Computed values

trigonal ZrHfCN in P3m1 was studied in GGA-PBEsol, where its resistivity ρ at 300 K equals 26.5 micro-ohm cm.
monoclinic GeSiN2O in Cm was studied in DFT-LDA, where its calculated widest band gap in the vicinity of the Fermi level equals 3.572 eV and its calculated HOMO-LUMO energy gap ΔEHL equals 3.572 eV.
monoclinic Cu6Lu4S9 in C2/m was studied in GGA-PBE, where its cell volume per atom equals 19.0 Å3/atom.
Within DFT-LDA, tetragonal BeLiSb in P4/nmm (remark: doubtful) is found to have a softest optical mode frequency at q = 0 (negative if unstable) of 25.16 cm⁻¹, a mean clamped-ion dielectric constant of 11.52 and a n_avg (long-wavelength limit, mean over directions) of 3.395.
tetragonal CaLi2GeO4 in I-42m ((001) plane strained biaxially by +4.5%) was studied in GGA-PBEsol, where its elastic stiffness constant C33 equals 124.9 GPa, its elastic stiffness constant C44 equals 45.48 GPa, its total energy per atom referenced to zero strain equals 21.33 meV/atom, its average of the two in-plane principal stresses (tension taken as positive) equals 6.745 GPa, its Hill-averaged Poisson ratio equals 0.236 and its vL (polycrystal) equals 6.196 km/s.
Within r2SCAN+rVV10, rhombohedral ScPb3F9 in R-3 is found to have a calculated direct gap Eg^dir of 5.27 eV.
orthorhombic AlLi2NaF6 in Iba2 was studied in PBE0, where its total magnetic moment per atom equals 0.00 μB per atom.
orthorhombic ordered Mg0.5Cd0.5S0.25Te0.75 in Pmm2 was studied in PET-OMat-S (machine-learned potential), where its Voigt–Reuss–Hill shear modulus equals 13.93 GPa, its Young's modulus E in the Hill approximation equals 37.16 GPa, its Hill-averaged Poisson ratio equals 0.334, its vL (polycrystal) equals 3.558 km/s, its polycrystalline transverse sound velocity equals 1.776 km/s and its ΘD (elastic) equals 186.2 K.
β-TeO2 in Pbca was studied in r2SCAN+D4, where its formation energy equals -1.10 eV atom⁻¹. Experiment gives it a formation enthalpy of -77.1 kcal/mol (tellurite).
Within r²SCAN, trigonal MoWTa in P3m1 is found to have a formation energy of -0.10 eV atom⁻¹.
trigonal Sn2NiAg in P-3m1 was studied in GGA-PBEsol (remark: without LO-TO splitting), where its top zone-centre optical mode equals 217 cm⁻¹.
Within HSE, orthorhombic InCs2F5 in Cmmm is found to have a calculated direct gap Eg^dir of 7.28 eV.
Within G0W0 with spin-orbit coupling, orthorhombic HfBaSe3 in Cmcm is found to have a calculated energy band gap of 1.21 eV.
nickeline (NiAs) in P63/mmc was studied in GGA-PBEsol, where its mean density of states in a window of roughly ±0.2 eV centred on EF equals 0.553 states/eV per atom, its Fermi velocity averaged over the Fermi surface equals 5.749 10⁵ m/s, its intraband plasma frequency ωp (isotropic average) equals 6.558 eV, its intraband plasma energy for polarisation parallel to the basal plane equals 6.528 eV, its intraband plasma frequency ωp (E ∥ c) equals 6.617 eV and its mean ρ0 × λ over crystal directions equals 7.950 10⁻¹⁶ Ω m².
Within r2SCAN+rVV10, orthorhombic Cr2CsF7 in Cmcm is found to have a calculated direct gap Eg^dir of 1.69 eV.
Within VASP (PBE+U), As in AlN is found to have a transition level referenced to the VBM of 0.8096 eV, a log₁₀ of the hole capture coefficient Cp of -8.31 cm³/s, an emission energy of 4.37 eV and a rate coefficient for radiative electron capture of 3.68 10⁻¹³ cm³/s.